First-principles data

Crystal; Symmetry; Functional; Remark; Result
RbScIn2I6; R3; PET-MAD-S 1.6 (machine-learned potential); without LO-TO splitting; ω_max(Γ) 183 cm^-1
La3Pt8Cu; R3m; r2SCAN meta-GGA; -; "unscreened free-electron (Drude) plasma energy 3.48 eV; smallest eigenvalue of the unscreened plasma frequency tensor 3.37 eV; energy of the lowest plasmon mode 10.94 eV; fraction of incident sunlight absorbed by an opaque specimen 43 %; light transmittance τv of a 10 nm layer 20 %; spectral width of the hyperbolic regime 0.00 eV"